Calculated properties

| Compound | Space group | Theory | Remark | Result |
|---|---|---|---|---|
| InGaTa2O8 | No. 8 | r2SCAN meta-GGA | - | cell volume (24 atoms) 322.4 Å³ |
| dichromium carbide (Cr2C) | No. 164 | r2SCAN meta-GGA | - | unit cell volume 30.33 Å³; number of atoms in the cell 3 |
| Ge4As2Te7 | No. 166 | r2SCAN+rVV10 | - | unit cell volume (hexagonal axes) 1055 Å³; number of formula units Z 3 |
| Sb4N6Se | No. 58 | r2SCAN meta-GGA | - | unit cell volume 466.0 Å³; number of formula units Z 2 |
| Sr3Cu2O5 | No. 71 | HISS | - | unit cell volume 275.9 Å³; number of atoms in the cell 20 |
| Ni6Pd5Ge6 | No. 38 | r2SCAN meta-GGA | - | unit cell volume (Z = 2) 470.9 Å³ |
| Bi2SeS2 | R-3m | HSE06+D3 | - | cell volume V (hexagonal axes, Z = 3) 386.8 Å³ |
| Cu2ZnSi2 | No. 12 | GGA-PBEsol | - | unit cell volume (Z = 2) 143.6 Å³ |
| BaMg(BO3)F | No. 188 | HSE06 hybrid DFT | - | cell volume V (Z = 2) 189.3 Å³; volume per atom 13.52 Å³ |
| TiInBr6 | No. 148 | DFT-LDA | - | unit cell volume (hexagonal axes) 631.4 Å³; number of formula units Z 3 |
| Na3TbAc2S6 | No. 12 | r2SCAN+rVV10 | - | volume of the conventional unit cell 613.2 Å³; number of formula units Z 2 |
| FeCu2 | No. 69 | PET-OMat-S (machine-learned potential) | not the ground state | volume of the unit cell (Z = 4) 142.2 Å³ |
| RuNiAl2 | No. 99 | RPBE | - | volume of the unit cell (12 atoms) 157.3 Å³ |
| molybdenum mononitride (MoN) | No. 194 | GGA-PBEsol | - | volume of the conventional unit cell (Z = 4) 79.05 Å³ |
| phenacite-type germanium(IV) nitride | - | PET-OMat-S (machine-learned potential) | - | unit cell volume (Z = 2) 177.9 Å³ |
| ordered Mg0.25Zn0.75O | No. 221 | GGA-PBEsol | - | unit cell volume (8 atoms) 77.33 Å³ |